Calculated properties

Crystal  Symmetry  Functional  Result
KSbS2  P1  DFT (r2SCAN)  unit-cell volume 730.3 Å³; number of formula units Z 6; volume per atom 30.43 Å³
Co2Ni2GeSi  P4mm, no. 99  DFT (r2SCAN)  unit-cell volume 69.36 Å³; number of atoms in the cell 6; volume per atom 11.56 Å³
intermetallic RuIr3  Pmmm, no. 47  vdW-DF3-opt2  volume of the unit cell 56.44 Å³; number of formula units Z 1; volume per atom 14.11 Å³
BaPbHfNbO6  F-43m, no. 216  MACE-MPA-0 (machine-learned potential)  volume of the conventional unit cell 579.6 Å³; number of formula units Z 4; volume per atom 14.49 Å³